Formula  Space group  Method  Remark  Result
CrPt  No. 123  r²SCAN-L  not the ground state  unit cell volume 27.40 Å³; number of atoms in the cell 2; volume per atom 13.70 Å³
CuZr  Cm  PET-MAD-S 1.6 (machine-learned potential)  -  unit cell volume 279.2 Å³; number of formula units Z 8
CeMnRbTe₃  No. 63  r²SCAN+rVV10  -  unit cell volume 871.4 Å³; number of atoms in the cell 24; volume per atom 36.31 Å³
Ca₂MnO₈V₂  No. 12  HSE06  -  volume of the unit cell (Z = 2) 304.7 Å³
C₃Lu₂Mo₂  No. 12  r2SCAN  -  volume of the unit cell (14 atoms) 197.5 Å³; volume per atom 14.11 Å³
Mo₃S₈V  No. 25  PBE+D3(BJ)  -  cell volume V (12 atoms) 203.8 Å³
O₄SiZn₂  No. 122  r2SCAN  -  unit cell volume (28 atoms) 316.7 Å³
Mn2IrN  P-6m2  SevenNet-0 (machine-learned potential)  -  unit cell volume (4 atoms) 45.37 Å³
AsTc  No. 62  r2SCAN  -  volume of the unit cell (Z = 4) 122.2 Å³
Li8Sb2S  Immm  r2SCAN  -  cell volume V (22 atoms) 389.0 Å³; volume per atom 17.68 Å³
LaPd₆Sn  No. 123  r2SCAN  -  unit cell volume 138.6 Å³; number of atoms in the cell 8
CdMgO₄Pb₂  No. 107  r²SCAN+rVV10  -  unit cell volume (48 atoms) 840.9 Å³